Calculated properties

With DFT (PBEsol), we obtain for tetragonal ordered Cd0.2Hg0.8Se (I-4, #82) a bulk modulus K of 52 GPa.